{"compound": "In3Al4P7", "space_group": "R3m", "method": "HSE06 hybrid DFT", "wavenumber of the lowest-lying optical phonon at the Brillouin zone centre (negative if imaginary) [cm-1]": 39.53}